Formula, Symmetry, Theory, Result
In2GaAlP2As2, Pm, DFT (PBE), unit cell volume (8 atoms) 199.2 Å³
Pb2ZrSnO6, P4mm, MACE-MPA-0 (machine-learned potential), unit cell volume 147.5 Å³; number of formula units Z 1
Mn7O44Re8Sr10, #148, r²SCAN+U, unit cell volume (hexagonal axes) 2797 Å³; number of atoms in the cell 207
AlAs2In5P2Sb2, #6, DFT (PBEsol), unit cell volume 341.0 Å³; number of formula units Z 1
CoGa3GeY, #107, DFT (r2SCAN), unit cell volume 413.5 Å³; number of formula units Z 4; volume per atom 17.23 Å³
GeO2, #92, r²SCAN+rVV10, unit cell volume 167.9 Å³; number of formula units Z 4
GaIn2LaO6, #146, MACE-MPA-0+D3(BJ) (machine-learned potential), unit cell volume (hexagonal axes) 384.7 Å³; number of atoms in the cell 30
half-Heusler FeSbTa, #216, MACE-MPA-0 (machine-learned potential), unit cell volume (Z = 4) 206.0 Å³